DFT results

When CdAlSbTe in R3m is calculated with r²SCAN with spin-orbit coupling, the split-off energy of the valence edge in r2SCAN is 0.726 eV, the spin splitting at the valence edge in r2SCAN is 0.000 meV, the linear coefficient of the valence edge's spin splitting in r2SCAN is 0.02 eV Å, the share of Rashba's pattern in the valence edge's spins in r2SCAN is 0.00 % and the spin splitting at the conduction edge in r2SCAN is 0.000 meV.

When NaFeF6 in P42nm is calculated with r²SCAN+U, the energy above hull is 13 meV/atom and the density is 2.78 g/cm³.